Calculations on C7H4IN (P2_1/c) with r²SCAN+rVV10 yield a m*_DOS (electrons) of 5.3 m₀, an electron effective density of states (Nc) at 300 K of 3.1e+20 cm^-3, an energy of the next conduction band above the lowest one of 0.00 eV, a hole effective mass mh* of 4.4 m₀, a density of states effective mass of holes of 4.5 m₀ and an effective valence band density of states (300 K) of 2.4e+20 cm^-3.

With DFT-r2SCAN, we obtain for AgAlSiO4 (R3c) a m*_DOS (electrons) of 0.63 m₀, an electron effective density of states (Nc) at 300 K of 1.3e+19 cm^-3, an energy of the next conduction band above the lowest one of 1.29 eV, a hole effective mass mh* of 8.3 m₀, a density of states effective mass of holes of 11 m₀ and an effective valence band density of states (300 K) of 8.6e+20 cm^-3.

Calculations on Cu(BF4)2 (C2/m) with r²SCAN+rVV10 yield a m*_DOS (electrons) of 28 m₀, an electron effective density of states (Nc) at 300 K of 3.7e+21 cm^-3, a density of states effective mass of holes of 32 m₀, an effective valence band density of states (300 K) of 4.5e+21 cm^-3 and an energy separation to the next valence band of the same spin of 0.64 eV.

With r²SCAN+rVV10, we obtain for Rb2Tl2Se3 (C2/m) a m*_DOS (electrons) of 1.1 m₀, an electron effective density of states (Nc) at 300 K of 3.1e+19 cm^-3, an energy of the next conduction band above the lowest one of 1.76 eV, a hole effective mass mh* of 1.1 m₀, a density of states effective mass of holes of 3.7 m₀ and an effective valence band density of states (300 K) of 1.8e+20 cm^-3.